| compound | space group | case | method | remark | result |
|---|---|---|---|---|---|
| YSeS | Immm | p-type conduction | HSE06 with spin–orbit coupling | - | maximum S²σ/τ at 300 K 11 ×10¹⁰ W/(m K² s); maximum S²σ/τ at 600 K 26 ×10¹⁰ W/(m K² s); maximum S²σ/τ at 900 K 40 ×10¹⁰ W/(m K² s) |
| KAgSO₄ | I4̄ | - | PBEsol+U+D3 | doubtful | harmonic mean of the directional hole effective masses 6.419 m_0 |
| LaRu₂Si₂N | I4/mmm | - | r2SCAN meta-GGA | - | Ru quadrupolar coupling constant CQ (absolute value) 140 MHz; maximum ruthenium nuclear quadrupole resonance (NQR) frequency 41.9 MHz; zz component of the Si electric-field-gradient tensor in its principal axis system 0.49 ×10²¹ V/m²; EFG asymmetry (Si) 0.00; zz component of the N electric-field-gradient tensor in its principal axis system -0.09 ×10²¹ V/m²; EFG asymmetry (N) 0.00 |
| Ca₄Ga₂Al | R3̄m | - | r2SCAN meta-GGA | - | avg. Bader charge (Ca) 1.27 e; avg. Bader charge (Ga) -2.05 e; avg. Bader charge (Al) -0.96 e |
| In₂GeSe | I4̄2d | point defect Hᵢ | DD-RSH-CAM | - | (+/0) defect level above the top of the valence band 0.55 eV; (+/0) defect level below the bottom of the conduction band 0.00 eV |
| K₂O₂ | Immm | - | HSE06 hybrid DFT | - | calculated minimum direct energy gap 4.06 eV; bandgap calculated with spin–orbit coupling (SOC) 3.91 eV |
| Li3TaO4 | P2/c | electrons | r2SCAN with spin–orbit coupling | - | Seebeck coefficient α for a doping density of 1e+18/cm³ at 600 K -782 μV/K; Seebeck coefficient α for a doping density of 1e+19/cm³ at 600 K -584 μV/K; Seebeck coefficient α for a doping density of 1e+20/cm³ at 600 K -385 μV/K; Seebeck coefficient α for a doping density of 1e+21/cm³ at 600 K -188 μV/K |
| SrMg₂Au | Cmcm | - | r2SCAN meta-GGA | - | formation energy -0.50 eV atom⁻¹ |